First-principles data

When monoclinic LiBi₂SbO₆ [P2₁/c] is calculated with DFT-HSE06, the total magnetic moment is 0.00 μB per formula unit. When tetragonal cadmium diarsenide [I4₁22] is calculated with DFT-r2SCAN, the total magnetic moment is 0.00 μB per formula unit. When orthorhombic Ba₅Sc₆O₁₄ [Cmc2₁] is calculated with DFT-r2SCAN, the total magnetic moment is 0.00 μB per formula unit. We ran DFT-HSE06 on monoclinic MgNiTi₃SnO₁₀ [P2/m] and found that its total magnetic moment is 0.00 μB per formula unit. When A15 Nb₃Ga is calculated with DFT-PBEsol, the total magnetic moment is 0.00 μB per formula unit. When trigonal InMnGaF₆ [P312] is calculated with TASK, the total magnetic moment is 5.00 μB per formula unit. When tetragonal Sr₈VPt₃O₁₆ [I4̄] is calculated with DFT-r2SCAN (remark: another spin order may be lower), the total magnetic moment is 1.01 μB per formula unit. We ran DFT-PBEsol on orthorhombic Y₃Ag₃Ga₈ [Immm] and found that its total magnetic moment is 0.00 μB per formula unit. We ran DFT-r2SCAN on cubic Cu₃In [Pm3̄m] and found that its total magnetic moment is 0.00 μB per formula unit. We ran vdW-DF-C09 on orthorhombic FeAlF₅ [Immm] (remark: other calculations of this phase find no net moment) and found that its total magnetic moment is 4.00 μB per formula unit. We ran DFT-r2SCAN on monoclinic Ti₂Ta₈Ir [C2/m] and found that its total magnetic moment is 0.00 μB per formula unit. We ran rev-vdW-DF2 on monoclinic H₄CoO₂F₂ [C2/m] (remark: other calculations of this phase find no net moment) and found that its total magnetic moment is 3.00 μB per formula unit. When monoclinic CsCe(CO₃)₂ [C2/c] is calculated with r2SCAN+rVV10 (remark: the magnetic order is undecided), the total magnetic moment is 1.0 μB per formula unit. We ran optB88-vdW on orthorhombic VNbO₄ [Cmmm] (remark: other calculations of this phase find no net moment) and found that its total magnetic moment is 1.78 μB per formula unit. When 3R-cuprous ferrite is calculated with r2SCANh (remark: the magnetic order is undecided), the total magnetic moment is 0.00 μB per formula unit. We ran DFT-PBE on MoReFeB2 [Cmmm] and found that its total magnetic moment is 0.00 μB per formula unit. We ran DFT-r2SCAN on monoclinic NiPtZn [Cm] and found that its total magnetic moment is 0.64 μB per formula unit. We ran DFT-r2SCAN on monoclinic Li₅N [C2/c] and found that its total magnetic moment is 0.00 μB per formula unit. We ran TASK on trigonal Cr₄FeAl₂O [P3̄m1] (remark: another spin order may be lower) and found that its total magnetic moment is 10.73 μB per formula unit. We ran r2SCAN+D4 on triclinic arsenic trioxide [P1] and found that its total magnetic moment is 0.00 μB per formula unit. We ran r2SCAN+rVV10 on monoclinic Tl₄As₂S₅ [Cm] and found that its total magnetic moment is 0.00 μB per formula unit. When cubic MgMn [Pm3̄m] is calculated with DFT-PBEsol, the total magnetic moment is 0.00 μB per formula unit. We ran DFT-HSE06 on tetragonal zircon BiVO4 [I41/amd] and found that its total magnetic moment is 0.00 μB per formula unit.